Calculated properties

crystal  symmetry  method  calculated band gap [eV]
Ba2GeS5  Cm  HSE  2.51
hexagonal CaZrSe₃ (calcium zirconium selenide)  P6₃/mmc  HSE  0.00
chalcopyrite BeSnP₂  -  HSE06 with spin-orbit coupling  1.61
MgCl2·12H2O  P21/c  HSE  6.93
monoclinic La4 S7 Y1  Cm  r2SCAN+rVV10  0.00
RbMnAs  P4/nmm  r2SCAN+rVV10  1.22
monoclinic Au5 Mg2 Pd5  C2/m  r²SCAN  0.00
monoclinic Ba6 O15 Pd5  C2  HSE  2.73